We ran WC on PbLaO$_{2}$Br [I4mm, #107] and found that its unit cell volume (Z = 2) is 212.1 Å³ and its volume per atom is 21.21 Å³.
When V$_{4}$WC$_{4}$N [R-3m, #166] is calculated with HSE06 hybrid DFT, the conventional cell volume (hexagonal axes, 30 atoms) is 269.2 Å³.